## Li3Ce3PaSe8 (R-3m, #166)
r²SCAN+rVV10 results
calculated smallest valence-to-conduction band separation at the same k-point: 0.41 eV
calculated band gap in the presence of spin-orbit coupling: 0.28 eV

## BaYAgS3 (C2/m, #12)
r²SCAN+rVV10 results
calculated VBM–CBM gap: 1.19 eV

## Rh5Zn2SiB2 (P4/mbm)
DFT-r2SCAN results
remark: metallic, and in good metals electrons carry most of the heat
K/G: 2.61
longitudinal acoustic velocity: 6.14 km/s
sound velocity vT (shear mode): 3.09 km/s
mean sound velocity vm: 3.47 km/s
Debye temperature (ΘD): 450 K
minimum lattice thermal conductivity κ_min: 1.3 W/m-K

## Sc3Pd4Ga2 (C2/m, #12)
DFT-r2SCAN results
n(Sc 3d) per atom summed over filled states: 1.7
occupied Sc 3d band center relative to the Fermi level: -2.37 eV
n(Pd 4d) per atom summed over filled states: 9.3
occupied Pd 4d band center relative to the Fermi level: -3.69 eV
n(Ga 4s) per atom summed over filled states: 1.3
occupied Ga 4s band center relative to the Fermi level: -6.76 eV

## hexagonal gallium nitride, fluorine-fluorine pair (F_i–F_i)
DFT-r2SCAN results
remark: F_i can rearrange into a lower defect
association energy for (F_i-F_i)^{-} from F_i^{-} + F_i^{0} (positive means attraction): 1.48 eV
association energy for (F_i-F_i)^{2-} from F_i^{-} + F_i^{-} (positive means attraction): 0.01 eV

## Nb2CrMn5B2 (P4/mbm, #127)
DFT-r2SCAN results
slope of ln(magnetic moment) vs. ln(volume): 2.70
hydrostatic bulk modulus: 132 GPa

## BiCdS2Cl (Pnma, #62)
DFT-r2SCAN results
clamped-ion dielectric permittivity ε(∞): 7.13
ionic contribution to the dielectric constant: 20.0
refr. index: 2.67
birefringence: 0.389
reflectance R (hν < Eg): 0.207
electronic polarizability αe: 19.4 Å³ per formula unit

## MgPt7Ge2Bi2 (I4/mmm, #139)
DFT-r2SCAN results
Drude plasma energy ħΩ_p: 4.56 eV
Fermi velocity vF (rms): 6.18 ×10⁵ m/s
resistivity–mean free path product (ρλ): 16.3 ×10⁻¹⁶ Ω m²
minimum unscreened plasma frequency: 3.08 eV
Drude plasma energy (maximum over directions): 5.14 eV
best-axis ρλ: 13.1 ×10⁻¹⁶ Ω m²

## GdAl2 (Fd-3m)
DFT-r2SCAN results
Gd atomic magnetic moment μ(Gd): 7.34 Bohr magnetons
Al atomic magnetic moment μ(Al): -0.04 Bohr magnetons

## MgPt5P (P4/mmm, #123)
DFT-r2SCAN results
ρ(300 K): 15.0 μΩ-cm

## K2BaPbBi2 (Pmc2_1, #26)
r²SCAN+rVV10 results
NN Pb–Bi separation: 3.10 Å
NN Ba–Bi separation: 3.47 Å
NN K–Bi separation: 3.51 Å

## Ba2PdO2F2 (I4/mmm, #139)
revTPSS results
DOS within ~0.2 eV of EF: 0.507 states/eV per atom

## GdSbI6 (C2, #5), 121Sb Mössbauer spectrum
r²SCAN+rVV10 results
Sb Mössbauer shift δ (w.r.t. InSb): -8.44 mm/s
electric quadrupole interaction parameter eQV_zz for antimony: 0.56 mm/s
zz component of the Sb electric-field-gradient tensor in its principal axis system: -1.27 ×10²¹ V/m²
(Vxx − Vyy)/Vzz at the Sb site: 0.36

## TaNb2B6 (P6/mmm, #191)
DFT-r2SCAN results
zz component of the Ta electric-field-gradient tensor in its principal axis system: 9.35 ×10²¹ V/m²
(Vxx − Vyy)/Vzz at the Ta site: 0.00
magnitude of CQ(Ta): 716 MHz
highest ν_NQR(Ta): 154 MHz
zz component of the Nb electric-field-gradient tensor in its principal axis system: 4.77 ×10²¹ V/m²
(Vxx − Vyy)/Vzz at the Nb site: 0.00

## PKU-5 (Al4B6O15), (11-20) surface, ending in O over B, from the bulk band edges
DFT-r2SCAN results
E_vac − E_VBM: 8.46 eV

## PtTe(0001) (R-3m) grown on MoB2(01-12) (R-3m)
r²SCAN+rVV10 results
work of separation (WoS): 1.70 J/m^2
closest atomic contact across the interface: 2.39 Å
contact potential difference Φ(PtTe) − Φ(MoB2): 0.589 eV

## TaS4 (C2/c), holes
HSE06 with spin–orbit coupling results
maximum PF/τ at room temperature: 22 ×10¹⁰ W/(m K² s)
maximum PF/τ at 600 K: 42 ×10¹⁰ W/(m K² s)
maximum PF/τ at 900 K: 53 ×10¹⁰ W/(m K² s)

## Sc3In2AlN6 (Pmm2, #25), neutral aluminum-on-indium antisite (Al_In) (site 2 of 2), 48-atom host supercell
DFT-r2SCAN results
calculated maximum gap around the Fermi energy: 1.707 eV
calculated energy separation between the highest filled and lowest empty states: 1.707 eV

## Pb3ZrTi2O9 (Pmm2)
r²SCAN shifted to the HSE06 gap results
static refractive index n(0): 2.33
clamped-ion dielectric permittivity ε(∞): 5.43
n at 589 nm: 2.41
optical birefringence (λ → ∞): 0.013
589 nm birefringence: 0.014
Abbe value: 23

## Zr5Ti5Ge6 (Amm2, #38)
DFT-r2SCAN results
average QTAIM charge of Zr: 1.14 e
average QTAIM charge of Ti: 1.08 e
average QTAIM charge of Ge: -1.85 e

## K4V2O3(SO4)4 (P-1, #2)
DFT-r2SCAN results
second-order elastic constant C24: 3.0 GPa
second-order elastic constant C25: 1.2 GPa
second-order elastic constant C26: 0.5 GPa
second-order elastic constant C34: -3.1 GPa
second-order elastic constant C35: 2.0 GPa
second-order elastic constant C36: -0.2 GPa

## LaBiS3 (P2_1/m, #11)
r²SCAN and r²SCAN+rVV10 results
static dielectric constant κ: 37.7

## Sr2PtSbO6 (100) (C2/m, #12), outermost layer Sr, subsurface O, from the bulk band edges
DFT-HSE06 results
remark: The ionisation energy lies outside the usual range, so it may be wrong
surface electron affinity: 0.47 eV

## PtGeSe3 (C2/m, #12), conduction electrons
r²SCAN with spin–orbit coupling results
remark: The undoped crystal's own electrons and holes change the coefficient by 10 μV/K or more up to 10¹⁸ per cm³ at 900 K, and the second set's often at heavier doping and lower temperature too. Those values hang on the gap, and on giving electrons and holes the same relaxation time. r2SCAN usually makes a gap too narrow. HSE06 gives these bands a gap of 1.34 eV
maximum PF/τ at room temperature: 8.1 ×10¹⁰ W/(m K² s)
maximum PF/τ at 600 K: 20 ×10¹⁰ W/(m K² s)
maximum PF/τ at 900 K: 32 ×10¹⁰ W/(m K² s)